Calculated properties

At the r²SCAN level, yttrium copper sulfide (YCuS$_{2}$) (#156) shows an energy of formation of -1.60 eV per atom.
At the PET-MAD-S 1.6 (machine-learned potential) level, Ca2AgAl7 (P-4m2) shows an energy of formation of -0.23 eV per atom.
According to r²SCAN, CuGe$_{13}$Si$_{17}$P (#6) has an energy of formation of 0.04 eV per atom.
According to GGA-PBEsol, Hf3Ru (Immm) has an energy of formation of -0.33 eV per atom.
According to r²SCAN, TiPtAl (P63/mmc) has an energy of formation of -0.96 eV per atom.
At the r²SCAN level, TaNiGa (P63/mmc) shows an energy of formation of -0.32 eV per atom.
At the SG4 level, barium strontium silicide (BaSrSi) (#62) (remark: doubtful: it includes the strain energy of another functional's geometry) shows an energy of formation of -0.37 eV per atom.
According to r²SCAN, lanthanum chromium nickel arsenide (La$_{2}$CrNi$_{3}$As$_{4}$) (#115) has an energy of formation of -0.88 eV per atom.
At the PET-MAD-S 1.6 (machine-learned potential) level, lead cadmium tin telluride (Pb$_{3}$CdSnTe$_{5}$) (#160) (R3m ordered phase, 7% dissimilar pairs) shows an energy of formation of -0.45 eV per atom.
According to r²SCAN, barium gallium niobium oxide (Ba$_{2}$GaNbO$_{6}$) (#225) has an energy of formation of -2.94 eV per atom.
At the r²SCAN level, ScZr2Pt2 (I4/mmm) shows an energy of formation of -0.98 eV per atom.
According to r2SCAN+rVV10, TlAsBr$_{4}$ (#15) has an energy of formation of -0.61 eV per atom.
According to r²SCAN, intermetallic PdPt$_{2}$Au$_{2}$ (#12) has an energy of formation of -0.02 eV per atom.
At the GGA-PBEsol level, MnCu5P (P4/mmm) shows an energy of formation of 0.10 eV per atom.
At the HSE level, Ba$_{5}$Te$_{3}$SSe (#8) shows an energy of formation of -2.13 eV per atom.
According to r2SCAN+rVV10, Na$_{2}$AuAsI$_{6}$ (#146) has an energy of formation of -0.61 eV per atom.
According to TPSS, strontium palladium phosphide (SrPdP) (#194) has an energy of formation of -0.97 eV per atom.
At the r²SCAN level, V$_{2}$Sb$_{24}$O$_{41}$ (#16) shows an energy of formation of -1.46 eV per atom.
At the r²SCAN level, CrRuAl3 (P4mm) shows an energy of formation of -0.54 eV per atom.
At the r²SCAN level, Y3Pd8Zn (R3m) shows an energy of formation of -0.72 eV per atom.
At the r²SCAN level, manganese tungsten nitride (MnWN$_{2}$) (#57) shows an energy of formation of -0.63 eV per atom.
According to r²SCAN, Fe3Rh (Fm-3m) has an energy of formation of -0.14 eV per atom.
At the GGA-PBEsol level, intermetallic Sc$_{5}$Ni$_{3}$ (#193) shows an energy of formation of -0.35 eV per atom.
At the r²SCAN level, potassium yttrium niobium fluoride (KYNb$_{6}$F$_{18}$) (#146) shows an energy of formation of -3.21 eV per atom.